Formula & Space group & Method & Result \\
\hline
Sn$_{2}$Re$_{6}$Se$_{11}$ (tin rhenium selenide) & R$\bar{3}$c, No. 167 & r²SCAN & cell volume (hexagonal axes) 2600 Å³; number of atoms in the cell 114 \\
In$_{4}$GaAs$_{5}$ (indium gallium arsenide) & R3m, No. 160 & GGA-PBEsol & cell volume (hexagonal axes) 812.9 Å³; number of formula units Z 3 \\
LiCu2AsS4 & I-42m, no. 121 & HSE & cell volume 305.8 Å³; number of formula units Z 2 \\
BeTe & P-3m1 & HSE06+D3 & cell volume (4 atoms) 93.59 Å³ \\
YSc4N5 & C2/m & r²SCAN & cell volume (20 atoms) 241.1 Å³ \\
Pb2SnHgTe4 & P2/m, no. 10 & GGA-PBEsol & cell volume (8 atoms) 249.3 Å³ \\
B6P & Cmce & r²SCAN & cell volume 511.8 Å³; number of formula units Z 8 \\
GaBP$_{2}$ & P$\bar{4}$m2, No. 115 & GGA-PBEsol & cell volume 61.87 Å³; number of atoms in the cell 4 \\